Calculated properties

- YSc2RhGa3Ge2 in Amm2: r2SCAN E_hull 6 meV/atom, cohesion energy 4.62 eV per atom, density of states at the Fermi level 0.25 per eV per atom, bare Sommerfeld coefficient 5.31 mJ/(mol K²), volumetric mass density 6.52 g/cm³
- Rh1 Sc3 Te2 Zr3 in P-62m: r2SCAN E_hull 34 meV/atom, cohesion energy 5.15 eV per atom, density of states at the Fermi level 0.66 per eV per atom, bare Sommerfeld coefficient 14.13 mJ/(mol K²), volumetric mass density 6.43 g/cm³, energy of formation including the spin-orbit interaction -0.797 eV per atom